Ba2Co2O5 (Ama2) by r²SCAN+U => cell volume V 557.6 Å³, number of atoms in the cell 36, volume per atom 15.49 Å³
Ca1 O6 U2 (P-3m1) by DFT (r2SCAN) => volume of the conventional unit cell 117.7 Å³, number of formula units Z 1